First-principles data

We ran r²SCAN on Zn2SiSe4 [I-4] and found that its cell volume V is 326.1 Å³, its number of formula units Z is 2 and its volume per atom is 23.29 Å³. When the Fe-Al-Sn compound Fe2AlSn [Pmn21] is calculated with r²SCAN, the cell volume V is 117.4 Å³ and the number of formula units Z is 2. We ran r2SCAN-L on the Co-Hf-V compound Co4HfV3 [Im-3m] and found that its cell volume V is 209.4 Å³ and its number of atoms in the cell is 16. We ran r²SCAN on BaLaAl2Ge2 (barium lanthanum aluminum germanide) [P-3m1] and found that its cell volume V (Z = 1) is 155.6 Å³ and its volume per atom is 25.94 Å³.